r²SCAN run on fluorite-type CaF₂ [Fm3̄m], Cr diffusing interstitially, 1+ charge state, unpaired electrons: 5 (remark: r2SCAN's barrier changed by -0.31 eV from the smaller supercell to the larger, so it may not be converged in the cell's size) finished: migration barrier in all three dimensions = 1.55 eV
HSE run on GaN, B migration by the interstitial mechanism, wurtzite, charge +1 (remark: this method missed its lab check) finished: diffusion barrier in the (0 0 1) plane = 1.33 eV
r2SCAN+rVV10 on a learned potential's paths run on rhombohedral Sb₂Te₃ [R3̄m], v_Te migration, ion charge: -2, path: the easiest finished: migration energy barrier = 0.80 eV
CCSD(T) embedded in RPA+ run on ordered crystalline GaInO₄Zn, Si diffusing interstitially, 4+ charge state (remark: In r2SCAN a form with the displaced host atom further from the guest, or the host further rearranged, lies up to 0.4 eV below the lowest compact form; this method missed its lab check) finished: ΔEm ([0 1 0] direction) = 1.93 eV
RPA+ on HSE06's orbitals run on rhombohedral AlLaO₃, Ag diffusing interstitially, 1+ charge state (remark: this method missed its lab check) finished: migration energy for three-dimensional diffusion = 1.39 eV
HSE run on zinc-blende SZn [F4̄3m], Sn diffusing interstitially, 2+ charge state (remark: In r2SCAN a form with the displaced host atom further from the guest, or the host further rearranged, lies up to 0.2 eV below the lowest compact form) finished: migration barrier in all three dimensions = 0.37 eV
r2SCAN on a learned potential's paths run on Heusler Ni2HfAl [Fm-3m], Ni migration by the interstitial mechanism, path: the easiest finished: migration energy barrier = 0.01 eV
r²SCAN run on bixbyite O₃Y₂ [Ia3̄], S diffusing interstitially, 2+ charge state finished: migration barrier in all three dimensions = 1.25 eV